Computed values

(1 0 0)-oriented CdZnO2 surface [Pna21, no. 33], outermost layer CdZnO, subsurface O by r2SCAN -> outer atoms move out from slab middle (Zn) -0.42 Å, outer atoms move out from slab middle (Cd) -0.20 Å, outer atoms move out from slab middle (O) -0.05 Å
(0 0 1)-oriented SiTe2 surface [I-42d, no. 122], outermost layer a half layer of Te, subsurface Si by r2SCAN+rVV10 -> outer atoms move out from slab middle (Te) 0.14 Å
(0001)-oriented Y2AgCuO4 surface [P-6m2, no. 187], outermost layer a half layer of Ag, subsurface O by r2SCAN -> outer atoms move out from slab middle (Ag) -0.75 Å
(0 0 1)-oriented Gd2OSe2 surface [Pnma, no. 62], outermost layer Se, subsurface Gd, Gd, O, Se and Se by r2SCAN -> outer atoms move out from slab middle (Se) -0.10 Å
(3 1 0)-oriented Sc6Te2Se surface [C2/m, no. 12], outermost layer Te, subsurface Sc by r2SCAN -> outer atoms move out from slab middle (Te) 0.10 Å
(1 1 0)-oriented cubic Zr2C surface, outermost layer a half layer of C, subsurface Zr by r2SCAN -> outer atoms move out from slab middle (C) -0.18 Å
(1 0 0)-oriented YAgBi2 surface [P4/nmm, no. 129], outermost layer YAgBi2, subsurface YAgBi2 by r2SCAN+rVV10 -> outer atoms move out from slab middle (Y) -0.38 Å, outer atoms move out from slab middle (Ag) -0.47 Å, outer atoms move out from slab middle (Bi) 0.31 Å
(1 1 -2)-oriented CaTiF5 surface [C2/c, no. 15], outermost layer F, subsurface F and F by r2SCAN+U -> outer atoms move out from slab middle (F) -0.03 Å
(2 0 1)-oriented As2Se3 surface [C2/m, no. 12], outermost layer Se, subsurface Se and As by r2SCAN+rVV10 -> outer atoms move out from slab middle (Se) -0.01 Å
Nb3Te [Pm-3n], (110) surface, ending in half a plane of Te over Nb by r2SCAN -> outer atoms move out from slab middle (Te) 0.00 Å
(10-11)-oriented Ho2Zn17 surface [R-3m, no. 166], outermost layer a half layer of Zn, subsurface 2 Zn by r2SCAN -> outer atoms move out from slab middle (Zn) -0.25 Å
(1 1 1)-oriented In3GaO6 surface [Ia-3, no. 206], outermost layer 3 O, subsurface 3 O and 6 O by r2SCAN -> outer atoms move out from slab middle (O) 0.00 Å
Li2Sr3 [P42/mnm], (001) surface, ending in half a plane of Sr over Li by r2SCAN -> outer atoms move out from slab middle (Sr) -0.10 Å
(11-20)-oriented SrCoRuO6 surface [P312, no. 149], outermost layer a half layer of O, subsurface a half layer of O and O by r2SCAN+U -> outer atoms move out from slab middle (O) -0.20 Å
(1 1 0)-oriented Cu3PSe2S2 surface [Pmn21, no. 31], outermost layer Cu, subsurface Se by r2SCAN -> outer atoms move out from slab middle (Cu) -0.76 Å
ZrAs [Fm-3m], (111) surface, ending in half a plane of Zr over As by r2SCAN -> outer atoms move out from slab middle (Zr) -0.50 Å
La2CoC [Immm], (001) surface, ending in La over CoC by r2SCAN+rVV10 -> outer atoms move out from slab middle (La) -0.04 Å
(10-11)-oriented CaNi4B surface [P6/mmm, no. 191], outermost layer a half layer of Ca, subsurface Ni by r2SCAN -> outer atoms move out from slab middle (Ca) 0.15 Å
(1 0 0)-oriented Sr2BN2F surface [Pnma, no. 62], outermost layer Sr, subsurface F by r2SCAN -> outer atoms move out from slab middle (Sr) -0.27 Å
(10-11)-oriented Ba3Y(BO3)3 surface [R-3, no. 148], outermost layer a half layer of YO2, subsurface 2 O by r2SCAN -> outer atoms move out from slab middle (Y) -0.04 Å
La11Mn3C18 [R-3], (01-12) surface, ending in LaC (out of La2C3) over LaC, C, LaC2 (out of La2C3) and C by r2SCAN -> outer atoms move out from slab middle (La) -0.30 Å, outer atoms move out from slab middle (C) -0.17 Å
BeGeN2 [Pna21], (110) surface, ending in GeN over GeN and BeN by r2SCAN -> outer atoms move out from slab middle (N) 0.38 Å, outer atoms move out from slab middle (Ge) -0.07 Å
(10-11)-oriented HfNi3 surface [R-3m, no. 166], outermost layer a half layer of Ni, subsurface 2 Ni and Ni by r2SCAN -> outer atoms move out from slab middle (Ni) -0.18 Å
(1 1 0)-oriented Sc2Sb surface [P4/nmm, no. 129], outermost layer a half layer of Sc, subsurface ScSb by r2SCAN -> outer atoms move out from slab middle (Sc) -0.05 Å
(1 1 1)-oriented Cu3Au-type VPt3 surface, outermost layer VPt3, subsurface VPt3 by r2SCAN -> outer atoms move out from slab middle (V) -0.05 Å, outer atoms move out from slab middle (Pt) -0.02 Å
(0 0 1)-oriented BiCuO3 surface [Pnma, no. 62], outermost layer Bi (out of Bi2Cu2), subsurface 2 O, O, BiCu2 (out of Bi2Cu2) and O by r2SCAN -> outer atoms move out from slab middle (Bi) -0.25 Å
(1 0 0)-oriented Ba3AsN surface [C2/m, no. 12], outermost layer BaAs, subsurface 2 Ba by r2SCAN+rVV10 -> outer atoms move out from slab middle (Ba) 0.01 Å, outer atoms move out from slab middle (As) -0.43 Å
(1 0 0)-oriented monoclinic Ni3Se4 surface, outermost layer Ni, subsurface Se by r2SCAN -> outer atoms move out from slab middle (Ni) -2.40 Å
(0 0 1)-oriented RbHgSbSe3 surface [P21/c, no. 14], outermost layer Sb, subsurface Se by r2SCAN+rVV10 -> outer atoms move out from slab middle (Sb) -0.17 Å
(0 1 -1)-oriented C18H10Cl8CuF4N2S2 surface [P-1, no. 2], outermost layer H, subsurface Cl by r2SCAN+rVV10 -> outer atoms move out from slab middle (H) -0.06 Å
Zr2TaC2 [C2/c], (010) surface, ending in Zr over ZrC2 by r2SCAN -> outer atoms move out from slab middle (Zr) -0.23 Å
(1 1 0)-oriented NbNi4P16 surface [C2/c, no. 15], outermost layer NiP2, subsurface 2 P by r2SCAN -> outer atoms move out from slab middle (Ni) -0.49 Å